Crystal  Space group  Case  Functional  Remark  Volume [Å3/atom]
Co₆NiP₄  P6̄m2  -  r²SCAN  -  10.7
BaPbAl₄S₈  P422  -  GGA-PBEsol  -  23.6
Zr4RuRh  P4/mmm  -  HSE06  -  19.0
NiCu6  C2/m  +0.75% uniaxial strain along [010]  HSE12  -  11.7
LiTaOsSn  F4̄3m  -  PET-OMAD-S (machine-learned potential)  -  15.5
TiNi2Pt  P4/mmm  -1.5% biaxial strain in the (001) plane  EAM (force field)  doubtful: it relaxed to a cell whose proportions differ from the given one's by over 8%  13.1
Ag₅Ga  C2/m  -  OFR2  -  16.6
BaIrPb  P4/nmm  -  PET-MAD-S 1.6 (machine-learned potential)  -  30.0